DFT results

- orthorhombic AgCu2PS4(010)/tetragonal CdZnTe2(100) [zincblende (110)] junction: r2SCAN+rVV10 work of separation W_sep 0.43 J m⁻², shortest interatomic distance across the interface 2.62 angstrom, interface dipole potential step ΔV 0.17 eV
- Fm-3m ThP(100) on R3m GeTe(11-20): r2SCAN+rVV10 (remark: this method failed a lab check: work of separation) work of separation W_sep 1.14 J m⁻²